DFT results

formula & symmetry & functional & result \\
\hline
LiRhP & P4/nmm & r²SCAN & mean Bader charge on lithium atoms 0.88 e; mean Bader charge on rhodium atoms -0.29 e; mean Bader charge on phosphorus atoms -0.58 e \\
ZnAlGaSe3Te & P1, no. 1 & PBEsol & total (electronic + ionic) dielectric constant 10.7 \\